TiBa2OF6 (No. 9) by r2SCAN => unit cell volume 614.8 Å³, number of atoms in the cell 40
Al2SbP (No. 122) by HSEsol => volume of the conventional unit cell 385.3 Å³, number of atoms in the cell 16
RhThI (P4/nmm) by r2SCAN+rVV10 => cell volume V (Z = 2) 172.5 Å³
NbScC2 (No. 166) by PET-OMat-S (machine-learned potential) => volume of the unit cell (hexagonal axes) 142.7 Å³, number of atoms in the cell 12, volume per atom 11.89 Å³